According to DFT-r2SCAN, LiBaPO₄ (space group P31c) has a mean Bader charge (Li) of 0.90 e, a mean Bader charge (Ba) of 1.68 e, a mean Bader charge (P) of 3.86 e and a mean Bader charge (O) of -1.61 e.